Simulation summary

Calculations on c-Na₃PSe₄ with PET-OMat-S (machine-learned potential) yield a cell volume of 402.1 Å³, a number of atoms in the cell of 16 and a volume per atom of 25.13 Å³.
With DFT-r2SCAN, we obtain for cubic CaZr₃ON₃ (Pm3̄m) a cell volume (8 atoms) of 98.88 Å³.